Task: estimate the r²SCAN result for HgZn3O4 (Pmn21).
Answer: cell volume 208.8 Å³ and number of formula units Z 2

Task: estimate the PBEsol result for dibismuth tetroxide (No. 136).
Answer: volume of the conventional unit cell 92.15 Å³ and number of atoms in the cell 6

Task: estimate the PBEsol result for InAlS3 (R-3).
Answer: volume of the conventional unit cell (hexagonal axes) 582.0 Å³, number of formula units Z 6 and volume per atom 19.40 Å³

Task: estimate the PBEsol result for W3Nb5 (No. 35).
Answer: unit cell volume (Z = 2) 267.4 Å³

Task: estimate the PET-MAD-S 1.6 (machine-learned potential) result for TiIrSi (No. 187).
Answer: volume of the unit cell (3 atoms) 43.20 Å³ and volume per atom 14.40 Å³

Task: estimate the r2SCAN+rVV10 result for H3SiAsO6 (P63).
Answer: volume of the unit cell 180.4 Å³ and number of formula units Z 2

Q: What does PBEsol give for In4BiAs2 (No. 1)?
A: The unit cell volume (14 atoms) is 390.2 Å³ and the volume per atom is 27.87 Å³.

Task: estimate the SCAN result for PdCuZnAl (P4mm).
Answer: cell volume V 52.69 Å³ and number of atoms in the cell 4

Q: What does r2SCANh give for CaGe2O5 (No. 55)?
A: The volume of the unit cell (Z = 4) is 344.0 Å³ and the volume per atom is 10.75 Å³.

Task: estimate the LDA result for CsTlTaCl6 (No. 156).
Answer: conventional cell volume 228.5 Å³ and number of formula units Z 1

Task: estimate the LDA result for Ca2AlSb (No. 38).
Answer: cell volume V 214.3 Å³ and number of formula units Z 2

Q: What does PET-OMat-S (machine-learned potential) give for Sc2ZrN2 (No. 166)?
A: The volume of the unit cell (hexagonal axes, 15 atoms) is 218.4 Å³ and the volume per atom is 14.56 Å³.

Q: What does PBEsol give for alpha-MnSe (Fm-3m) (remark: not the ground state)?
A: The unit-cell volume (8 atoms) is 143.0 Å³.

Task: estimate the HSE06 result for TaMo3Ni2 (No. 42).
Answer: cell volume 339.9 Å³ and number of atoms in the cell 24

Task: estimate the rVV10 result for Ti2Te5S (No. 6).
Answer: volume of the unit cell 215.2 Å³ and number of atoms in the cell 8

Task: estimate the r²SCAN result for TaV2N (C2/m).
Answer: volume of the conventional unit cell 98.66 Å³ and number of atoms in the cell 8

Q: What does rev-vdW-DF2 give for CaRhN (P4/mmm)?
A: The unit-cell volume is 47.93 Å³, the number of formula units Z is 1 and the volume per atom is 15.98 Å³.

Q: What does HSE06 give for Ge2AlTaO6 (No. 166)?
A: The unit cell volume (hexagonal axes) is 356.1 Å³, the number of atoms in the cell is 30 and the volume per atom is 11.87 Å³.

Q: What does PET-OMAD-S (machine-learned potential) give for GeMg2Se3 (No. 164)?
A: The unit cell volume (6 atoms) is 125.2 Å³.

Task: estimate the r²SCAN result for Fe3SnAl2 (No. 123) (remark: doubtful: it relaxed to a cell whose proportions differ from the given one's by over 8%).
Answer: unit cell volume (6 atoms) 84.25 Å³

Task: estimate the rev-vdW-DF2 result for ArTl2BaO2 (No. 166).
Answer: unit cell volume (hexagonal axes) 483.1 Å³ and number of formula units Z 3

Task: estimate the rev-vdW-DF2 result for In2NP (P-6m2).
Answer: unit cell volume 99.40 Å³, number of atoms in the cell 4 and volume per atom 24.85 Å³

Task: estimate the r²SCAN result for CdZn4O5 (No. 156).
Answer: unit cell volume (80 atoms) 967.2 Å³

Q: What does optB86b-vdW give for niobium(III) nitride (No. 225)?
A: The volume of the unit cell is 85.52 Å³ and the number of atoms in the cell is 8.

Q: What does PET-MAD-S 1.6 (machine-learned potential) give for NaTiSe4 (No. 14)?
A: The conventional cell volume (Z = 8) is 1183 Å³.

Task: estimate the HSE06 result for YTiRu2 (No. 123).
Answer: volume of the conventional unit cell (Z = 1) 66.60 Å³

Task: estimate the HSE12 result for Au2Ag8InSb (No. 12).
Answer: volume of the unit cell (Z = 2) 444.7 Å³

Q: What does EAM (force field) give for Co2Cu3 (R-3m)?
A: The volume of the conventional unit cell (hexagonal axes, 15 atoms) is 173.0 Å³.

Task: estimate the r²SCAN result for CuPtS2 (Pmna).
Answer: volume of the conventional unit cell (Z = 2) 146.2 Å³

Task: estimate the MACE-MPA-0+D3(BJ) (machine-learned potential) result for AlTiTaO6 (No. 102).
Answer: unit cell volume (Z = 2) 187.5 Å³ and volume per atom 10.42 Å³

Q: What does vdW-DF3-opt1 give for VSn (No. 139)?
A: The volume of the conventional unit cell (8 atoms) is 149.3 Å³.

Q: What does r2SCAN+D3(BJ) give for C10H10Br2O2 (No. 9)?
A: The unit cell volume is 1047 Å³, the number of formula units Z is 4 and the volume per atom is 10.91 Å³.